Computed values

Calculations on Au2Pd3Cr (space group Cmmm) with DFT-r2SCAN yield an electrons per atom (filled shells, Cr 3d) of 4.8, a band centre from the Fermi level (filled shells, Cr 3d) of -1.60 eV, an electrons per atom (filled shells, Pd 4d) of 9.4, a band centre from the Fermi level (filled shells, Pd 4d) of -2.40 eV, an electrons per atom (filled shells, Au 5d) of 9.7 and a band centre from the Fermi level (filled shells, Au 5d) of -4.29 eV.